Computed values

compound; symmetry; functional; result
Cs2ZnTe2; Pccm, No. 49; r²SCAN+rVV10; "conventional cell volume 1255 Å³; number of formula units Z 6"
ScNiAsO; P4/nmm; DFT (r2SCAN); volume of the conventional unit cell (Z = 2) 111.3 Å³
Ce2O2Cl5; Cmmm; DFT (r2SCAN); "cell volume (18 atoms) 487.7 Å³; volume per atom 27.09 Å³"
NaBS2; P2_1/c, No. 14; DFT (PBEsol); unit cell volume (16 atoms) 398.4 Å³
Tl2HfSeS2; P2_1/m, No. 11; r²SCAN+rVV10; "volume of the conventional unit cell (Z = 2) 310.9 Å³; volume per atom 25.91 Å³"
YWN3; C2/c, No. 15; SevenNet-l3i5 (machine-learned potential); "unit cell volume 637.6 Å³; number of atoms in the cell 40; volume per atom 15.94 Å³"
Sn3S2Se; P-3m1; DFT (PBEsol); volume of the conventional unit cell (12 atoms) 292.9 Å³
rhombohedral Bi2Se3; R-3m; PET-OMAD-S+D3(BJ) (machine-learned potential); "unit cell volume (hexagonal axes) 398.5 Å³; number of atoms in the cell 15; volume per atom 26.57 Å³"
Cu2O(SeO4); C2/c, No. 15; DFT (r2SCAN); conventional cell volume (32 atoms) 369.9 Å³
Cu2Au5; C2/c; DFT (r2SCAN); "volume of the conventional unit cell 447.7 Å³; number of formula units Z 4"
AgCl; P6_3mc, No. 186; DFT (PBEsol); "unit-cell volume 102.1 Å³; number of formula units Z 2"
AlSbO4; P3_221, No. 154; DFT (PBE); "volume of the unit cell (18 atoms) 294.7 Å³; volume per atom 16.37 Å³"